First-principles data

Within r2SCAN meta-GGA, CoMoN2 (P63/mmc) is found to have a volume of 9.5 Å³/atom.
Within r2SCAN meta-GGA, La5Y intermetallic (No. 123) is found to have a volume of 37.7 Å³/atom.